Fe4NiO8Zn (No. 160)
functional: r2SCAN+U
net magnetization: 0.94 T
experiment: Ni0.5Zn0.5Fe2O4 (alloy, spinel, Fd-3m): saturation magnetisation = 0.4946 T (ceramic, at 10 kOe, 1.11% porosity, vibrating sample magnetometer)

Al2As4Ca3 (No. 15)
functional: HSE06
calculated minimum direct energy gap: 1.69 eV

IOPm (No. 129)
functional: r2SCAN+rVV10
electron band mass: 1.30 mₑ

La4Rh3 (No. 220), La_i^× defect, 28-atom cell
functional: HSE06
remark: doubtful: the average over energy may be far from the value at the Fermi level itself, and can even change the other way
DOS near EF (about ±0.4 eV): 0.554 states/eV per atom

AlLiPo2 (No. 122)
functional: r2SCAN+rVV10
main component Vzz of the EFG tensor at Li: 0.05 ×10²¹ V/m²
Li quadrupolar asymmetry parameter ηQ: 0.00
Li quadrupolar coupling magnitude: 0.049 MHz
highest-frequency Li NQR line: 0.024 MHz
main component Vzz of the EFG tensor at Al: 0.193 ×10²¹ V/m²
Al quadrupolar asymmetry parameter ηQ: 0.00

In3Se(10-10) surface (No. 166), 6.8 Å film
functional: r2SCAN+D3(BJ)
E_vac − EF: 4.00 eV

In2AlAs3 (I-4m2), at 300 K
functional: r2SCAN+rVV10
phonon frequency below which 50% of the heat is carried: 37 cm⁻¹
phonon frequency below which 90% of the heat is carried: 96 cm⁻¹

CaNPRh (No. 129)
functional: r²SCAN
main component Vzz of the EFG tensor at Ca: -2.57 ×10²¹ V/m²
Ca quadrupolar asymmetry parameter ηQ: 0.00
Ca quadrupolar coupling magnitude: 2.54 MHz
highest-frequency Ca NQR line: 0.544 MHz
main component Vzz of the EFG tensor at Rh: 0.61 ×10²¹ V/m²
Rh quadrupolar asymmetry parameter ηQ: 0.00